First-principles data

* La5YN6 [C2/m]: r2SCAN shifted to the HSE06 gap theoretical optical absorption onset relative to E_g 0.08 eV, direct absorption onset at α = 10 μm⁻¹ 1.08 eV, direct absorption coefficient at 589 nm 17 per μm, η_max of an ideal 0.5 μm thick solar cell (direct transitions only) 25.6 %
* La3NSe3 [C2/m]: r2SCAN+rVV10 E_above_hull 65 meV per atom, cohesive energy E_c 5.83 eV/atom, theoretical density 5.82 g/cm³
* scheelite-type YVO4 [I41/a]: r²SCAN upper limit of the phonon spectrum 920 cm-1, maximum ω_LO(Γ) 920 cm-1, average phonon frequency ⟨ω⟩ 391 cm-1, Debye temperature from the first moment of the phonon density of states 750 K, max. phononic bandgap width 229 cm-1, phonon zero-point energy E_ZP 72.7 meV per atom
* CuAu-type copper indium telluride, electron carriers: HSE06 + spin-orbit coupling peak thermoelectric power factor per relaxation time at 300 K 4.3 ×10¹⁰ W/(m K² s), peak thermoelectric power factor per relaxation time at 600 K 12 ×10¹⁰ W/(m K² s), peak thermoelectric power factor per relaxation time at 900 K 26 ×10¹⁰ W/(m K² s)
* tungsten difluoride dioxide (WO2F2) [Pmc21]: r2SCAN+rVV10 atomic volume 19.2 Å3/atom
* KBaYS3 [C2/m]: HSE06 theoretical minimum vertical gap between the valence and conduction bands 3.43 eV
* YMn4Ga4Al4 [I4/mmm]: r²SCAN net spin moment 0.85 Bohr magnetons per atom
* Ba3SrPd [Pm-3m]: r²SCAN reflectance at 450 nm 34 %, reflectance at 550 nm 56 %, reflectance at 633 nm 65 %, reflectance at 650 nm 63 %
* columbite copper niobate: r2SCAN+U E_f -2.51 eV/atom
* CaFe2O4-type strontium yttrium oxide, yttrium antisite on the strontium site (YSr): DD-RSH-CAM (remark: further charges may be stable) zero-phonon line for hole capture in charge state 0 6.07 eV, structural relaxation energy after a defect of charge 0 captures a hole 1.30 eV, mean phonon energy E_ph for capture of a hole by the 0 charge state 53 meV, lower bound on the Huang–Rhys factor S for hole capture in charge state 0 24.7, classical barrier for nonradiative hole capture in charge state 0 4.38 eV, E_em (radiative h⁺ capture, initial charge 0) 4.77 eV
* LuGa2 [Imma]: r²SCAN energy below which phonons contribute half of the electrical resistivity at 77 K 12 meV
* Ca3Al2 [C2/c]: r²SCAN nearest-neighbour spacing d(Al–Al) 2.61 Å, nearest-neighbour bond length d(Ca–Al) 3.17 Å
* LaMnIn4 [Pmma]: r²SCAN 5d-projected local density of states at the Fermi level per eV per lanthanum atom 0.47, 4f-projected local density of states at the Fermi level per eV per lanthanum atom 0.078, 3d-projected local density of states at the Fermi level per eV per manganese atom 0.44, 5s-projected local density of states at the Fermi level per eV per indium atom 0.048, 5p-projected local density of states at the Fermi level per eV per indium atom 0.17
* Bi2MgMnO6 [P21/c]: r2SCAN+U electron band mass 1.00 m_0
* Mg3Nb2O8 [Cmce], hydrogen interstitial defect (H_i): r2SCAN with HSE06 band edges no. of unpaired e⁻ (charge +1) 0.00, no. of unpaired e⁻ (charge 0) 1, no. of unpaired e⁻ (charge -1) 0.00
* Ti8AgPdZn2 [I4/mmm], +1% uniaxial strain along [001], other dimensions held: HSE06 electronic DOS in a window of about ±0.4 eV centered on the Fermi energy 0.436 states/eV per atom
* rocksalt zinc(II) oxide [Fm-3m]: r²SCAN ratio of bulk to shear moduli (K/G) 2.59, longitudinal sound velocity 6.49 km/s, shear wave velocity 3.27 km/s, average speed of sound 3.67 km/s, Debye temperature 512 K, minimum lattice thermal conductivity κ_min 1.6 W/m·K; vs experiment: ZnO (P63mc): longitudinal speed of sound = 6350 m/s, Debye temperature = 416 K; ZnO (wurtzite, P63mc): transverse speed of sound = 2945 m/s, or 2.945 km/s
* FePt2Ni [P4/mmm], +1% biaxial strain in the (001) plane: LDA atomic volume 13.0 Å3/atom
* NbAu2(11-20) grown on HfSiO4(101): r2SCAN+rVV10 (remark: this method failed a lab check: work of separation) interface separation energy 1.61 J m⁻²
* Ca3Mg2Sn4 [C2/m]: r²SCAN absorption cross section per particle volume (C_abs/V) for a small sphere immersed in water, 400 to 700 nm 10 μm²/μm³, absorption cross section per particle volume (C_abs/V) for a small sphere immersed in water, 700 to 1350 nm 2.9 μm²/μm³
* GeSi8 [I41/amd], neutral silicon-site vacancy (VSi), Si-rich: r²SCAN energy of formation 3.87 eV
* HgAl2SiO6 [P21/c]: r²SCAN bulk modulus K 144 GPa
* ScIBr2 [C2/m]: HSE06 theoretical minimum vertical gap between the valence and conduction bands 3.75 eV, theoretical E_g (with SOC) 3.24 eV, theoretical E_g^dir (with SOC) 3.57 eV
* Nb2Ge [P4/nmm]: PBEsol lowest Γ-point phonon frequency excluding acoustic modes (imaginary reported as negative) 95.33 cm-1